[DFT (r2SCAN)] NaLiCu2F8 (I422): net spin moment = 0.00 μB per atom